In6AlSb7 [No. 160] by PBEsol+D3 → volume of the conventional unit cell (hexagonal axes, Z = 3) 1415 Å³
Fe6Pd5Ni [No. 71] by r2SCAN meta-GGA → volume of the conventional unit cell (24 atoms) 319.1 Å³, volume per atom 13.30 Å³
Zr2Cd3 [No. 139] by r2SCAN meta-GGA → volume of the conventional unit cell 213.8 Å³, number of formula units Z 2, volume per atom 21.38 Å³
Ni8Ge3Si [No. 44] by r2SCAN meta-GGA → volume of the conventional unit cell 271.7 Å³, number of formula units Z 2
C9H9NO2 [No. 2] by r²SCAN+rVV10 → volume of the conventional unit cell 365.8 Å³, number of atoms in the cell 42
CaMg2Ag3 [P4/mmm] by optPBE-vdW → volume of the conventional unit cell (Z = 1) 125.1 Å³, volume per atom 20.85 Å³
CaSn [No. 63] by DFT (PBEsol) → volume of the conventional unit cell (Z = 4) 234.9 Å³
Tl3LaTb2Te6 [No. 12] by r²SCAN+rVV10 → volume of the conventional unit cell 845.0 Å³, number of atoms in the cell 24
Si2CSn [No. 42] by optB88-vdW → volume of the conventional unit cell 312.1 Å³, number of formula units Z 4
PdO2F2 [P-1] by HSE06+D3 → volume of the conventional unit cell (Z = 2) 128.3 Å³
Mn2PtNi9 [No. 164] by DFT (PBEsol) → volume of the conventional unit cell 133.6 Å³, number of formula units Z 1, volume per atom 11.13 Å³
ZrVNi2Si4 [P4mm] by r2SCAN meta-GGA → volume of the conventional unit cell 109.9 Å³, number of formula units Z 1, volume per atom 13.74 Å³